r2SCAN+rVV10 gives Ba$_{2}$S in P4$_{2}$/mnm a unit cell volume (Z = 2) of 257.5 Å³.
r2SCAN+SOC gives zircon-type HfSiO$_{4}$ a unit cell volume (Z = 4) of 258.5 Å³.
DFT-HSE06 predicts that CsKSe in P4/nmm has a unit cell volume of 262.9 Å³ and a number of formula units Z of 2.
MACE-MPA-0 (machine-learned potential) predicts that Ba$_{2}$HfZrO$_{6}$ in P4/mmm has a unit cell volume (10 atoms) of 151.4 Å³ and a volume per atom of 15.14 Å³.
DFT-r2SCAN gives Mg$_{3}$Sc$_{4}$S$_{8}$ in C2/m a unit cell volume (Z = 2) of 563.1 Å³.
DFT-PBEsol predicts that LaPdAuAg in R3m has a unit cell volume (hexagonal axes) of 257.9 Å³, a number of formula units Z of 3 and a volume per atom of 21.50 Å³.
DFT-HSE06 gives chalcopyrite AgInSe2 in I-42d a unit cell volume (Z = 4) of 452.1 Å³.
HISS gives CaAg$_{3}$Ga$_{2}$ in Cmmm a unit cell volume of 238.3 Å³ and a number of atoms in the cell of 12.
DFT-r2SCAN predicts that CaTa4C5 in R-3m has a unit cell volume (hexagonal axes, Z = 3) of 357.6 Å³ and a volume per atom of 11.92 Å³.
SevenNet-0 (machine-learned potential) gives Hf$_{3}$Si$_{4}$C$_{7}$ in R3m a unit cell volume (hexagonal axes) of 530.4 Å³ and a number of atoms in the cell of 42.
DFT-PBEsol predicts that monoclinic ZrO2 in P21/c has a unit cell volume of 139.5 Å³ and a number of atoms in the cell of 12.
PET-OMat-S (machine-learned potential) predicts that In$_{4}$Al$_{2}$P$_{3}$Sb$_{3}$ in Cm has a unit cell volume (24 atoms) of 694.1 Å³.
rev-vdW-DF2 predicts that SnIn$_{4}$S$_{7}$ in P$\bar{3}$m1 has a unit cell volume (Z = 1) of 273.9 Å³ and a volume per atom of 22.82 Å³.
MEAM (force field) predicts that Cr$_{3}$Fe$_{2}$ in C2/m has a unit cell volume of 118.7 Å³ and a number of atoms in the cell of 10.
r2SCAN+rVV10 predicts that NaAgCaCl$_{4}$ in Imma has a unit cell volume (28 atoms) of 717.1 Å³.
GAM gives Zr$_{4}$W in I4/m a unit cell volume of 217.5 Å³ and a number of formula units Z of 2.
DFT-PBEsol predicts that MnCo$_{3}$ in P4/mmm has a unit cell volume (Z = 2) of 87.67 Å³ and a volume per atom of 10.96 Å³.
DFT-r2SCAN predicts that K$_{3}$IrO$_{5}$ in Immm has a unit cell volume (Z = 2) of 286.9 Å³ and a volume per atom of 15.94 Å³.
HISS+SOC gives La$_{2}$AuSi in Amm2 a unit cell volume (8 atoms) of 218.4 Å³.
DFT-PBEsol predicts that Ca$_{3}$Sc$_{2}$O$_{6}$ in I4/mmm has a unit cell volume of 298.5 Å³ and a number of formula units Z of 2.
r2SCAN+rVV10 predicts that TiTe$_{3}$ in P2$_{1}$/m has a unit cell volume (Z = 2) of 219.0 Å³.
r2SCAN+rVV10 predicts that Sb$_{4}$As$_{2}$Te$_{2}$Se in P$\bar{3}$m1 has a unit cell volume (Z = 1) of 259.3 Å³.
DFT-r2SCAN gives BaNbS$_{3}$ in Pma2 a unit cell volume of 495.4 Å³ and a number of formula units Z of 4.
DFT (LDA) predicts that PbS$_{2}$ in Pbcn has a unit cell volume of 304.3 Å³ and a number of atoms in the cell of 12.